Calculated properties

[MACE-MPA-0 (machine-learned potential)] monoclinic Sr2PbGe3Sb3As (space group Cm): volume of the conventional unit cell (Z = 2) = 601.3 Å³
[r²SCAN+rVV10] rhombohedral ScIrS3 (space group R-3): unit-cell volume (hexagonal axes) = 551.7 Å³, number of atoms in the cell = 30
[r²SCAN+rVV10] trigonal Zn2Sn2As3P (space group P-3m1): volume of the conventional unit cell = 177.5 Å³, number of formula units Z = 1
[r²SCAN+rVV10] orthorhombic YScS3 (space group Pnma): volume of the conventional unit cell (20 atoms) = 424.6 Å³
[PBEsol] CsKNaI3 (space group C2/m): unit cell volume (24 atoms) = 1036 Å³, volume per atom = 43.15 Å³
[r²SCAN+rVV10] AcIF2 (space group P-3m1): unit cell volume (8 atoms) = 191.8 Å³
[WC] zinc-blende HgSe (space group F-43m): cell volume V = 238.2 Å³, number of atoms in the cell = 8
[PBEsol] tetragonal SrMg2In2 (space group I4/mmm): unit cell volume (10 atoms) = 276.9 Å³, volume per atom = 27.69 Å³
[r2SCAN] monoclinic Mn3CoP4 (space group Pm): unit cell volume = 96.72 Å³, number of formula units Z = 1
[r2SCAN] Cu17Sn16 (space group P-6m2): cell volume V = 604.9 Å³, number of formula units Z = 1, volume per atom = 18.33 Å³
[PET-OMat-S (machine-learned potential)] orthorhombic Al5PBi2Sb2 (space group Imm2): unit cell volume (20 atoms) = 585.2 Å³
[PET-OMat-S (machine-learned potential)] rhombohedral MnFe2Al4 (space group R-3m) (remark: not the ground state): unit cell volume (hexagonal axes) = 284.6 Å³, number of atoms in the cell = 21, volume per atom = 13.55 Å³